Computed values

Q: What does r²SCAN give for Tl2CaSnO6 (R3, No. 146)?
A: The electrons per atom (filled shells, Sn 5p) is 0.9, the band centre from the valence band top (filled shells, Sn 5p) is -3.12 eV, the electrons per atom (filled shells, O 2p) is 5.0 and the band centre from the valence band top (filled shells, O 2p) is -1.68 eV.

Q: What does r2SCAN+rVV10 give for Ba4BiAsO (I4mm, No. 107)?
A: The electrons per atom (filled shells, As 4s) is 1.8, the band centre from the valence band top (filled shells, As 4s) is -9.02 eV, the electrons per atom (filled shells, As 4p) is 4.8, the band centre from the valence band top (filled shells, As 4p) is -1.05 eV, the electrons per atom (filled shells, O 2p) is 5.3 and the band centre from the valence band top (filled shells, O 2p) is -3.01 eV.

Q: What does r²SCAN give for Lu2WO6 (P2/c)?
A: The electrons per atom (filled shells, O 2p) is 4.9 and the band centre from the valence band top (filled shells, O 2p) is -2.32 eV.

Q: What does r²SCAN give for LaZrFe2Ge2C (Cm)?
A: The electrons per atom (filled shells, La 5d) is 2.4, the electrons per atom (filled shells, La 4f) is 0.2, the band centre from the Fermi level (filled shells, La 4f) is -2.22 eV, the electrons per atom (filled shells, Zr 4d) is 2.9, the band centre from the Fermi level (filled shells, Zr 4d) is -2.57 eV and the electrons per atom (filled shells, Fe 3d) is 6.6.

Q: What does r²SCAN give for Na2Si3O7·H2O (P2_1/c, No. 14)?
A: The electrons per atom (filled shells, H 1s) is 0.4, the band centre from the valence band top (filled shells, H 1s) is -6.11 eV, the electrons per atom (filled shells, Si 3p) is 0.9, the band centre from the valence band top (filled shells, Si 3p) is -4.59 eV, the electrons per atom (filled shells, O 2p) is 5.2 and the band centre from the valence band top (filled shells, O 2p) is -2.71 eV.

Task: estimate the r2SCAN+U result for MnUF6·3H2O (C2/c).
Answer: electrons per atom (filled shells, O 2p) 5.0, band centre from the valence band top (filled shells, O 2p) -5.43 eV, electrons per atom (filled shells, H 1s) 0.3, band centre from the valence band top (filled shells, H 1s) -8.44 eV, electrons per atom (filled shells, F 2p) 5.6 and band centre from the valence band top (filled shells, F 2p) -4.59 eV

Q: What does r²SCAN give for LaPS (Pnma)?
A: The electrons per atom (filled shells, La 5d) is 1.9, the electrons per atom (filled shells, La 4f) is 0.2, the band centre from the Fermi level (filled shells, La 4f) is -1.91 eV, the electrons per atom (filled shells, P 3p) is 3.5, the electrons per atom (filled shells, S 3p) is 4.7 and the band centre from the Fermi level (filled shells, S 3p) is -2.55 eV.

Task: estimate the r²SCAN result for Pd3Pt4Sn (Pmma).
Answer: electrons per atom (filled shells, Pd 4d) 9.3, band centre from the Fermi level (filled shells, Pd 4d) -2.75 eV, electrons per atom (filled shells, Pt 5d) 9.0, band centre from the Fermi level (filled shells, Pt 5d) -3.08 eV, electrons per atom (filled shells, Sn 5s) 1.3 and band centre from the Fermi level (filled shells, Sn 5s) -8.64 eV